Simulation summary

## BP [Fm-3m]
GFN1-xTB (tight binding) results
volume of the conventional unit cell: 84.40 Å³
number of formula units Z: 4
volume per atom: 10.55 Å³

## BSbO4 [I41/amd]
r2SCAN results
volume of the conventional unit cell: 215.6 Å³
number of atoms in the cell: 24

## Cd4ZnSe5 [I-4]
Stillinger-Weber (force field) results
volume of the conventional unit cell (20 atoms): 532.8 Å³

## lead zirconium titanium oxide Pb3ZrTi2O9 [Cmmm]
r2SCAN results
volume of the conventional unit cell (30 atoms): 390.3 Å³
volume per atom: 13.01 Å³

## zirconium nickel silicide ZrNi2Si2 [I4/mmm]
PBEsol results
volume of the conventional unit cell (10 atoms): 134.1 Å³

## La6NP2 [P2_1/c]
r²SCAN+rVV10 results
volume of the conventional unit cell: 493.4 Å³
number of formula units Z: 2
volume per atom: 27.41 Å³

## calcium copper selenide CaCu2Se2 [P-3m1]
r2SCAN results
volume of the conventional unit cell: 97.56 Å³
number of atoms in the cell: 5

## Na3Fe4O8 [C2/m]
r2SCAN results
volume of the conventional unit cell (Z = 2): 333.0 Å³

## intermetallic SrYPt2Zn [F222]
PET-MAD-S 1.6 (machine-learned potential) results
volume of the conventional unit cell (20 atoms): 458.5 Å³

## Al3InP2Sb2 [Cm]
r²SCAN+SOC results
volume of the conventional unit cell: 413.6 Å³
number of atoms in the cell: 16

## ordered Ba0.5Sr0.5CdSi0.75Ge0.25 [I4mm]
r²SCAN+SOC results
volume of the conventional unit cell (24 atoms): 656.3 Å³
volume per atom: 27.35 Å³

## hexagonal close-packed Zr
MACE-MPA-0 (machine-learned potential) results
volume of the conventional unit cell (2 atoms): 46.93 Å³
volume per atom: 23.47 Å³

## AsIn4NP2 [Pm]
MACE-MPA-0 (machine-learned potential) results
volume of the conventional unit cell: 191.3 Å³
number of atoms in the cell: 8

## strontium tin sulfide Sr3SnS [Pnma]
r²SCAN+rVV10 results
volume of the conventional unit cell: 701.6 Å³
number of formula units Z: 4

## intermetallic CoPb2 [C2/m]
PET-OMat-S (machine-learned potential) results
volume of the conventional unit cell (12 atoms): 274.0 Å³

## Ca3OSi [Imma]
r2SCAN results
volume of the conventional unit cell (Z = 4): 417.8 Å³

## C17H17BrO3 [P-1]
r²SCAN+rVV10 results
volume of the conventional unit cell (76 atoms): 703.0 Å³
volume per atom: 9.250 Å³

## CdHg4S2Se3 [Imm2]
PET-OMAD-S+D3(BJ) (machine-learned potential) results
volume of the conventional unit cell: 527.5 Å³
number of formula units Z: 2

## ordered PbSi0.5Ge1.5 [Cm]
PBEsol results
volume of the conventional unit cell (12 atoms): 332.5 Å³
volume per atom: 27.71 Å³

## B2 NiAl [Pm-3m]
PBEsol results
volume of the conventional unit cell (2 atoms): 23.46 Å³
volume per atom: 11.73 Å³

## intermetallic TiHfGaAl [Pmmm]
rMS-RPBEl results
volume of the conventional unit cell: 68.78 Å³
number of formula units Z: 1
volume per atom: 17.19 Å³

## layered perovskite MoO4Sr2
PET-OMat-S (machine-learned potential) results
volume of the conventional unit cell: 208.9 Å³
number of formula units Z: 2

## sodium tantalum oxide Na2Ta4O11 [R-3c]
r2SCAN results
volume of the conventional unit cell (hexagonal axes, 102 atoms): 1225 Å³

## lead indium tantalum oxide Pb2InTaO6 [P4/mmm]
PBEsol results
volume of the conventional unit cell (10 atoms): 137.5 Å³
volume per atom: 13.75 Å³